LDA run on MoSe2 [P21/m] finished: unit-cell volume (Z = 4) = 239.4 Å³
r²SCAN+U run on BiFe(SeO3)3 [No. 19] finished: unit-cell volume = 854.0 Å³, number of atoms in the cell = 56, volume per atom = 15.25 Å³
PET-OMAD-S (machine-learned potential) run on KBi2 [Fd-3m] finished: unit-cell volume (24 atoms) = 841.3 Å³
r²SCAN run on NiTaNb2W4 [No. 12] finished: unit-cell volume (Z = 2) = 257.1 Å³
GGA-PBEsol run on Nb4VGa3 [No. 140] finished: unit-cell volume (Z = 4) = 507.0 Å³
PBE+U run on BaDyFe2O5 [Pmma] finished: unit-cell volume = 242.1 Å³, number of formula units Z = 2
vdW-DF2 run on LiCu3TiS4 [No. 215] finished: unit-cell volume (Z = 1) = 180.9 Å³, volume per atom = 20.10 Å³
HSE run on V4Au3 [No. 191] finished: unit-cell volume = 109.4 Å³, number of formula units Z = 1
r²SCAN+rVV10 run on Li3BaAg [No. 11] finished: unit-cell volume (10 atoms) = 272.7 Å³
GGA-PBEsol run on AgInSn [No. 38] finished: unit-cell volume (6 atoms) = 134.5 Å³, volume per atom = 22.42 Å³
HSEsol run on BaSrO2 [No. 166] finished: unit-cell volume (hexagonal axes, 24 atoms) = 434.9 Å³
HSE run on V2Ni3Pd [No. 25] finished: unit-cell volume (6 atoms) = 71.00 Å³